Simulation summary

| Formula | Symmetry | Theory | Result |
|---|---|---|---|
| tetragonal Sr2Pd4GeBi3 | P-4m2, tetragonal | r2SCAN meta-GGA | minimum Pd–Bi interatomic distance 2.68 Å; minimum Pd–Ge interatomic distance 2.68 Å; minimum Sr–Bi interatomic distance 3.58 Å |
| orthorhombic Ba3Pd2Ag3 | Cmcm, orthorhombic | r2SCAN meta-GGA | minimum Pd–Ag interatomic distance 2.74 Å; minimum Ba–Pd interatomic distance 3.34 Å |
| monoclinic CuHgMn2O6 | C2/m, monoclinic | r2SCAN+U | minimum Mn–O interatomic distance 1.83 Å; minimum Cu–O interatomic distance 1.94 Å; minimum Hg–O interatomic distance 2.04 Å |
| cubic DyNi4Au | F-43m, cubic | r2SCAN meta-GGA | smallest nickel–nickel separation d_min 2.42 Å; minimum Ni–Au interatomic distance 2.86 Å; minimum Dy–Ni interatomic distance 2.87 Å |